DFT results

* monoclinic MgHgS2 in Cm, No. 8: r2SCAN + spin-orbit coupling Seebeck coefficient at zero doping and 900 K with 1/τ(E) ∝ DOS(E) -813 μV/K
* cubic potassium bromoplatinate: r2SCAN + spin-orbit coupling (remark: The undoped crystal's own electrons and holes change the coefficient by 10 μV/K or more up to 10¹⁸ per cm³ at 900 K, and the second set's often at heavier doping and lower temperature too. Those values hang on the gap, and on giving electrons and holes the same relaxation time. r2SCAN usually makes a gap too narrow. HSE06 gives these bands a gap of 1.94 eV) Seebeck coefficient at zero doping and 600 K with 1/τ(E) ∝ DOS(E) -986 μV/K, Seebeck coefficient at zero doping and 900 K with 1/τ(E) ∝ DOS(E) -678 μV/K